{"compound": "La5MgCo2", "space_group": "Immm, No. 71", "method": "DFT (r2SCAN)", "remark": "elastically unstable", "stiffness coefficient c11 [GPa]": 40.9, "stiffness coefficient c12 [GPa]": 22.4, "stiffness coefficient c13 [GPa]": 39.8, "stiffness coefficient c22 [GPa]": 69.4, "stiffness coefficient c23 [GPa]": 22.8, "stiffness coefficient c33 [GPa]": 44.6}